Calculated properties

Q: What does r2SCAN with spin–orbit coupling give for Cu2 Mn1 Se4 in Imma, no. 74?
A: The orbital magnetic moment of manganese with spins along the a axis is 0.020 μB.

Task: estimate the r2SCAN with spin–orbit coupling result for FePd15Sn4 in P4/mmm.
Answer: orbital magnetic moment of iron with spins along c 0.050 μB

Task: estimate the r2SCAN with spin–orbit coupling result for Co1 Mn1 Ni14 in Amm2, no. 38.
Answer: orbital moment μL of Co for b-axis magnetisation 0.074 μB

Q: What does r2SCAN with spin–orbit coupling give for SrPtGeO6 in P-31c?
A: The orbital magnetic moment of platinum with spins along c is 0.088 μB, the orbital magnetic moment of oxygen with spins along c is 0.013 μB, the Pt orbital moment for magnetization along [1 1̄ 0] is 0.141 μB and the O orbital moment for magnetization along [1 1̄ 0] is 0.015 μB.

Task: estimate the r2SCAN with spin–orbit coupling result for Fe1 In2 La1 in Cmcm, no. 63.
Answer: orbital moment μL of Fe for b-axis magnetisation 0.076 μB, orbital magnetic moment of lanthanum with spins along c 0.000 μB and orbital magnetic moment of iron with spins along c 0.065 μB

Task: estimate the r2SCAN with spin–orbit coupling result for Cd1 Cr1 F6 in R3̄, no. 148.
Answer: orbital magnetic moment of chromium with spins along c -0.024 μB and orbital magnetic moment of chromium with spins along the a axis -0.046 μB

Task: estimate the r2SCAN with spin–orbit coupling result for Cu2 Ni2 Pt5 in C2/m, no. 12.
Answer: orbital moment μL of Cu for b-axis magnetisation -0.007 μB

Task: estimate the r2SCAN with spin–orbit coupling result for Cr2 Ni9 V1 in P4/mmm, no. 123.
Answer: orbital magnetic moment of vanadium with spins along the a axis -0.007 μB

Task: estimate the r2SCAN with spin–orbit coupling result for Co9 Ga1 V2 in P4/mmm, no. 123.
Answer: orbital magnetic moment of vanadium with spins along c -0.014 μB and orbital magnetic moment of vanadium with spins along the a axis -0.014 μB

Task: estimate the r2SCAN with spin–orbit coupling result for Y2CrGaC in P4/mmm.
Answer: orbital magnetic moment of chromium with spins along the a axis -0.020 μB

Q: What does r2SCAN with spin–orbit coupling give for Ca1 Co1 P1 in P4/nmm, no. 129?
A: The orbital magnetic moment of cobalt with spins along the a axis is 0.002 μB.

Q: What does r2SCAN with spin–orbit coupling give for Co2 V1 Zn1 in Fm3̄m, no. 225?
A: The orbital magnetic moment of cobalt with spins along c is 0.044 μB and the orbital magnetic moment of cobalt with spins along the a axis is 0.044 μB.

Task: estimate the r2SCAN with spin–orbit coupling result for Cu4NiSe4 in I-42m.
Answer: orbital magnetic moment of nickel with spins along the a axis 0.099 μB

Task: estimate the r2SCAN with spin–orbit coupling result for Co1 Ni1 P2 Y1 in I4̄m2, no. 119.
Answer: orbital magnetic moment of cobalt with spins along c 0.046 μB, orbital magnetic moment of cobalt with spins along the a axis 0.041 μB and orbital magnetic moment of nickel with spins along the a axis 0.009 μB

Task: estimate the r2SCAN with spin–orbit coupling result for Co1 Fe14 Si1 in Cmmm, no. 65.
Answer: orbital magnetic moment of cobalt with spins along c 0.065 μB and orbital magnetic moment of cobalt with spins along the a axis 0.065 μB

Task: estimate the r2SCAN with spin–orbit coupling result for Mn1 Ti1 V1 W1 in F4̄3m, no. 216.
Answer: orbital magnetic moment of titanium with spins along the a axis -0.007 μB, orbital magnetic moment of vanadium with spins along the a axis -0.043 μB, orbital magnetic moment of tungsten with spins along the a axis -0.028 μB and orbital magnetic moment of manganese with spins along the a axis 0.007 μB

Task: estimate the r2SCAN with spin–orbit coupling result for Ga2 Ir2 Mn1 Ni1 Ti2 in P4̄m2, no. 115.
Answer: orbital magnetic moment of nickel with spins along the a axis 0.021 μB

Task: estimate the r2SCAN with spin–orbit coupling result for Co1 Ga1 Rh1 Zr1 in F4̄3m, no. 216.
Answer: orbital magnetic moment of cobalt with spins along c 0.045 μB, orbital magnetic moment of cobalt with spins along the a axis 0.045 μB and orbital magnetic moment of rhodium with spins along the a axis 0.005 μB

Q: What does r2SCAN with spin–orbit coupling give for Cr1 Mg2 Nb2 O8 in C2/c, no. 15?
A: The orbital moment μL of Cr for b-axis magnetisation is -0.030 μB.

Q: What does r2SCAN with spin–orbit coupling give for Fe2 Ni2 Pd3 in C2/m, no. 12?
A: The orbital moment μL of Ni for b-axis magnetisation is 0.056 μB.

Task: estimate the r2SCAN with spin–orbit coupling result for Al3 Fe1 Ta2 in P6₃/mmc, no. 194.
Answer: orbital magnetic moment of tantalum with spins along c -0.008 μB, orbital magnetic moment of iron with spins along c 0.142 μB and orbital magnetic moment of iron with spins along the a axis 0.114 μB

Task: estimate the r2SCAN with spin–orbit coupling result for Co1 Cu1 N1 Ni2 in P4/mmm, no. 123.
Answer: orbital magnetic moment of cobalt with spins along c 0.083 μB, orbital magnetic moment of nickel with spins along c 0.013 μB, orbital magnetic moment of nitrogen with spins along c 0.000 μB, orbital magnetic moment of nickel with spins along the a axis 0.018 μB and orbital magnetic moment of nitrogen with spins along the a axis 0.003 μB

Q: What does r2SCAN with spin–orbit coupling give for O3 Ti1 V1 in R3̄, no. 148?
A: The orbital magnetic moment of vanadium with spins along c is -0.027 μB and the orbital magnetic moment of vanadium with spins along the a axis is -0.026 μB.

Q: What does r2SCAN with spin–orbit coupling give for CrMnB3 in Cmcm?
A: The orbital magnetic moment of chromium with spins along c is -0.012 μB.

Task: estimate the r2SCAN with spin–orbit coupling result for TaNiIrAl in I-4m2.
Answer: orbital magnetic moment of nickel with spins along c 0.047 μB, orbital magnetic moment of tantalum with spins along the a axis -0.015 μB and orbital magnetic moment of nickel with spins along the a axis 0.034 μB

Q: What does r2SCAN with spin–orbit coupling give for Co2 Pd1 Ti2 in P4/mbm, no. 127?
A: The orbital magnetic moment of titanium with spins along c is 0.003 μB, the orbital magnetic moment of titanium with spins along the a axis is -0.001 μB and the orbital magnetic moment of cobalt with spins along the a axis is 0.037 μB.

Q: What does r2SCAN with spin–orbit coupling give for Mg1 Sc2 Ti1 in P4/mmm, no. 123?
A: The orbital magnetic moment of titanium with spins along c is -0.010 μB and the orbital magnetic moment of titanium with spins along the a axis is -0.013 μB.

Q: What does r2SCAN with spin–orbit coupling give for Br7 Cr3 S1 in P3m1, no. 156?
A: The orbital magnetic moment of chromium with spins along c is 0.007 μB and the orbital magnetic moment of chromium with spins along the a axis is 0.006 μB.

Q: What does r2SCAN with spin–orbit coupling give for Bi2 Cr1 Ti4 in I4/mcm, no. 140?
A: The orbital magnetic moment of titanium with spins along c is -0.004 μB, the orbital magnetic moment of chromium with spins along c is -0.006 μB, the orbital magnetic moment of titanium with spins along the a axis is -0.006 μB and the orbital magnetic moment of chromium with spins along the a axis is -0.017 μB.

Q: What does r2SCAN with spin–orbit coupling give for Cr1 Li2 O2 in Immm, no. 71?
A: The orbital moment μL of Cr for b-axis magnetisation is -0.025 μB.

Task: estimate the r2SCAN with spin–orbit coupling result for Br6 Cs1 K1 Mo1 in P312, no. 149.
Answer: Mo orbital moment for magnetization along [1 1̄ 0] -0.138 μB

Task: estimate the r2SCAN with spin–orbit coupling result for Co2 Mo1 Ru1 in P4/mmm, no. 123.
Answer: orbital magnetic moment of cobalt with spins along c 0.065 μB and orbital magnetic moment of cobalt with spins along the a axis 0.059 μB